DFT results

## CaRuO4F (C2/m)
DFT-r2SCAN results
mass per unit volume: 3.18 g cm⁻³

## RbYCdCl6 (P-31c)
r²SCAN+rVV10 results
closest Cd–Cl contact distance: 2.63 Å
closest Y–Cl contact distance: 2.64 Å
closest Rb–Cl contact distance: 3.24 Å

## VPd2 on O-terminated diamond(001)
DFT-r2SCAN results
areal energy density of the interface: -2.74 J/m^2

## LuPdCuCd intermetallic (F-43m)
DFT-r2SCAN results
closest Cu–Cd contact distance: 2.85 Å
closest Lu–Pd contact distance: 2.85 Å
closest Pd–Cd contact distance: 2.85 Å